[BEEF-vdW] WIr2Co [Amm2]: magnetic moment per atom = 0.20 μ_B/atom
[spin-polarised G0W0@HSE06 (with r²SCAN+U's spin-orbit coupling added)] Cu2 O4 Y1 [C2/c]: conduction band edge spin splitting (HSE06+G0W0 with SOC) = 0.00 eV, Eg (HSE06+G0W0+SOC) = 2.29 eV, energy of the lowest unoccupied d state above the CBM (G0W0 on HSE06, with SOC) = 0.00 eV
[r2SCAN] Sr6YGa(BO3)6 [R-3], at 300 K: phonon frequency below which 50% of the heat is carried = 55 cm-1, phonon frequency below which 90% of the heat is carried = 136 cm-1
[r2SCAN] Bi1 P2 S6 Tl1 [P21]: B0 = 18 GPa
[r2SCAN] Ge1 Os4 P3 Sr2 [Amm2], 12 GPa: a-axis length = 5.773 angstrom, b lattice parameter = 5.773 angstrom, unit-cell edge length c = 9.931 angstrom, theoretical density = 11.05 g cm⁻³, average nearest-neighbor distance = 2.484 angstrom, minimum distance from Os to its nearest neighbors = 2.305 angstrom
[r²SCAN+rVV10] Pnma MoO3(100) on Fdd2 Sr3P4(010): interfacial work of separation = 1.13 J/m2, shortest interatomic distance across the interface = 2.40 angstrom, potential step due to the interface dipole = 3.61 eV
[r2SCAN] Au3 Sb4 Tm3 [I-43d], 600 K: phonon frequency below which 50% of the heat is carried = 25 cm-1, phonon frequency below which 90% of the heat is carried = 68 cm-1
[r²SCAN+U] Ag2PuF6 [Immm]: main component Vzz of the EFG tensor at Ag = -0.85 ×10²¹ V/m², Ag quadrupolar asymmetry parameter ηQ = 0.36
[r²SCAN+rVV10] Br1 Cl4 I1 K2 Pb1 Sn1 [P-1]: volume = 33.1 Å^3/atom
[r2SCAN] Ga4 Nd1 Ni1 [Cmcm]: main component Vzz of the EFG tensor at Ni = -1.60 ×10²¹ V/m², Ni quadrupolar asymmetry parameter ηQ = 0.13, magnitude of CQ(Ni) = 6.25 MHz, Ni NQR frequency ν_NQR (highest line) = 3.13 MHz
[r2SCAN] LaMgZn4 [P6/mmm]: volume = 19.8 Å^3/atom
[r2SCAN] Ge1 Nb2 Ti1 [Cmcm]: ε2^inter(3 eV) = 16, ε2^inter(5 eV) = 12
[GFN1-xTB (tight binding)] 3R-WS2 [R3m], +2.4% shear strain between [11-20] and [1-100]: lowest zone-centre optic mode frequency (negative when imaginary) = 306.6 cm-1
[r²SCAN+rVV10] Bi1 La2 N1 [P4/nmm] (remark: has imaginary modes; without LO-TO splitting): maximum zone-center phonon frequency (no LO-TO splitting) = 479 cm-1
[r2SCAN] Pb7Mn2Si6O21 [R32]: B0 = 55 GPa
[r²SCAN+U] AlWO4 [P21/c]: theoretical VBM–CBM gap = 0.96 eV